Calculated properties

When the (011) face of TaW3 in Immm (W-terminated, with Ta beneath) is calculated with r2SCAN, the work function Φ is 4.08 eV. When the (110) surface of Pr9Ga4 in I4/m (ending in half a plane of Ga over Pr and Pr) is calculated with r2SCAN, the work function Φ is 2.93 eV. When a (100) film of V2MnPd8 (about 13 Å thick (on the ordered crystal's own axes), with Ag for the outermost Pd) is calculated with PBEsol (remark: doubtful), the work function Φ is 4.04 eV. When the (11-20) surface of Li3V2Sb4 in P63/mmc is calculated with r2SCAN, the work function Φ is 3.65 eV.